First-principles data

Compound & Space group & Functional & Result & experimental value \\
\hline
tetragonal KSn$_2$F$_5$ (potassium pentafluorodistannate(II)) & I4/mmm & r2SCAN+rVV10 & calculated density 4.69 g/cm^3; decomposition energy (negative if stable) -9 meV per atom; E$_{coh}$ 4.18 eV per atom & - \\
orthorhombic Rh$_3$Ti$_3$As$_2$Te & Imm2 & r2SCAN & calculated density 7.63 g/cm^3; E$_{coh}$ 5.13 eV per atom; electronic density of states at the Fermi level N(E$_F$) 0.574 per eV per atom & - \\
orthorhombic SrIBr (strontium bromide iodide) & Pnma & optB86b-vdW & calculated density 4.96 g/cm^3; decomposition energy (negative if stable) -32 meV per atom & - \\
Gd3NF6 & Imm2 & r2SCAN & calculated density 7.52 g/cm^3; decomposition energy (negative if stable) 98 meV per atom; E$_{coh}$ 6.01 eV per atom & - \\
orthorhombic TaHgS$_2$ & Pmc2$_1$ & r2SCAN+rVV10 & calculated density 8.62 g/cm^3; decomposition energy (negative if stable) -18 meV per atom; E$_{coh}$ 4.73 eV per atom; electronic density of states at the Fermi level N(E$_F$) 0.44 per eV per atom & - \\
quaternary Heusler AlCrVZr & - & r2SCAN+rVV10 & calculated density 5.54 g/cm^3; decomposition energy (negative if stable) -35 meV per atom; E$_{coh}$ 4.92 eV per atom & - \\
triclinic Mo$_2$Cr$_9$Li$_5$O$_{19}$ & P1 & r2SCAN+U & calculated density 4.89 g/cm^3; decomposition energy (negative if stable) 74 meV per atom & - \\
cubic TmH$_2$ (thulium dihydride) & Fm$\bar{3}$m & r2SCAN & calculated density 8.78 g/cm^3; electronic density of states at the Fermi level N(E$_F$) 0.191 per eV per atom & density 8.61 g/cm³ (fluorite) \\
rhombohedral ZrOS (zirconium oxysulfide) & R$\bar{3}$m & r2SCAN+rVV10 & calculated density 4.59 g/cm^3; E$_{coh}$ 6.73 eV per atom & ZrOS (phase not stated): density 4.87 g/cm³ \\
monoclinic AgCsCl$_2$ & P2/m & r2SCAN & calculated density 3.82 g/cm^3; decomposition energy (negative if stable) 62 meV per atom & - \\
Na2RuNbO6 & Fm-3m & r2SCAN & calculated density 4.76 g/cm^3; E$_{coh}$ 5.24 eV per atom; electronic density of states at the Fermi level N(E$_F$) 0.081 per eV per atom & - \\
vacancy-ordered double perovskite rubidium hexachlorotellurate & - & r2SCAN & calculated density 3.10 g/cm^3; decomposition energy (negative if stable) -87 meV per atom; E$_{coh}$ 2.77 eV per atom & density 3.144 g/cm³ (K2PtCl6 type, 298 K, under toluene, pycnometry) \\
NaReO4 & Cmcm & r2SCAN+rVV10 & calculated density 4.86 g/cm^3; decomposition energy (negative if stable) 30 meV per atom; E$_{coh}$ 5.39 eV per atom & NaReO4 (I41/a): density 5.24 g/cm³ \\
rhombohedral Co$_3$NiCdO$_8$ & R$\bar{3}$m & r2SCAN+U & calculated density 5.17 g/cm^3; decomposition energy (negative if stable) 87 meV per atom & - \\
rhombohedral MnSr$_4$O$_5$ & R$\bar{3}$m & r2SCAN & calculated density 5.13 g/cm^3; decomposition energy (negative if stable) 98 meV per atom; E$_{coh}$ 5.15 eV per atom & - \\
CaPaP2 & I41/amd & r2SCAN & calculated density 5.91 g/cm^3; E$_{coh}$ 5.24 eV per atom; electronic density of states at the Fermi level N(E$_F$) 0.587 per eV per atom & - \\
orthorhombic ReUB$_4$ & Cmmm & r2SCAN & calculated density 12.55 g/cm^3; decomposition energy (negative if stable) -25 meV per atom; electronic density of states at the Fermi level N(E$_F$) 0.33 per eV per atom & - \\
trigonal TlKSeO$_3$ & P$\bar{3}$ & r2SCAN & calculated density 5.12 g/cm^3; decomposition energy (negative if stable) 7 meV per atom; E$_{coh}$ 3.56 eV per atom & - \\
tetragonal Mn$_2$EuGe$_2$ & I4/mmm & r2SCAN & calculated density 6.99 g/cm^3; decomposition energy (negative if stable) -134 meV per atom; E$_{coh}$ 3.85 eV per atom; electronic density of states at the Fermi level N(E$_F$) 0.44 per eV per atom & - \\
Pb2FeVO6 & P4mm & r2SCAN+U & calculated density 7.75 g/cm^3; electronic density of states at the Fermi level N(E$_F$) 0.05 per eV per atom & - \\
tetragonal Ga$_4$Ni$_3$Na$_8$ & P4/nmm & r2SCAN+rVV10 & calculated density 2.74 g/cm^3; E$_{coh}$ 2.52 eV per atom; electronic density of states at the Fermi level N(E$_F$) 0.434 per eV per atom & - \\
Rb2MnPdCl6 & P4/mmm & r2SCAN+U+rVV10 & calculated density 3.66 g/cm^3; decomposition energy (negative if stable) 11 meV per atom & - \\
cubic Pd$_{20}$Y$_3$Si$_6$ & Fm$\bar{3}$m & r2SCAN & calculated density 9.33 g/cm^3; decomposition energy (negative if stable) -38 meV per atom; E$_{coh}$ 5.05 eV per atom; electronic density of states at the Fermi level N(E$_F$) 0.44 per eV per atom & - \\
rhombohedral Zn$_5$Rh$_2$Sc & R$\bar{3}$m & r2SCAN & calculated density 8.21 g/cm^3; E$_{coh}$ 3.15 eV per atom; electronic density of states at the Fermi level N(E$_F$) 0.46 per eV per atom & - \\
orthorhombic PdEuGe & Pnma & r2SCAN & calculated density 8.80 g/cm^3; E$_{coh}$ 4.21 eV per atom; electronic density of states at the Fermi level N(E$_F$) 0.82 per eV per atom & - \\
orthorhombic Cs$_2$TeO$_4$ (cesium tellurate) & Pnma & r2SCAN+rVV10 & calculated density 4.73 g/cm^3; decomposition energy (negative if stable) -93 meV per atom; E$_{coh}$ 3.79 eV per atom & - \\
orthorhombic Al$_2$Zr$_2$Hf$_2$Si & Cmmm & r2SCAN & calculated density 7.88 g/cm^3; decomposition energy (negative if stable) 132 meV per atom; E$_{coh}$ 5.65 eV per atom; electronic density of states at the Fermi level N(E$_F$) 0.50 per eV per atom & - \\
tetragonal Ta$_3$Ba$_4$O$_8$N$_2$ & I4/mmm & r2SCAN & calculated density 8.11 g/cm^3; E$_{coh}$ 6.60 eV per atom; electronic density of states at the Fermi level N(E$_F$) 0.11 per eV per atom & - \\
hexagonal IrRh$_2$PrB$_2$ & P6/mmm & r2SCAN+rVV10 & calculated density 11.45 g/cm^3; decomposition energy (negative if stable) 39 meV per atom; electronic density of states at the Fermi level N(E$_F$) 0.46 per eV per atom & - \\
rhombohedral Mg$_7$LaNaAs$_6$ & R3 & r2SCAN & calculated density 3.74 g/cm^3; decomposition energy (negative if stable) 1 meV per atom; E$_{coh}$ 3.21 eV per atom & - \\
rhombohedral Cu$_4$NaSe$_3$ & R$\bar{3}$m & r2SCAN & calculated density 5.88 g/cm^3; decomposition energy (negative if stable) 24 meV per atom; E$_{coh}$ 3.42 eV per atom; electronic density of states at the Fermi level N(E$_F$) 0.48 per eV per atom & - \\
Cs2KIrF6 & Fm-3m & r2SCAN & calculated density 5.39 g/cm^3; decomposition energy (negative if stable) -31 meV per atom; E$_{coh}$ 4.02 eV per atom & - \\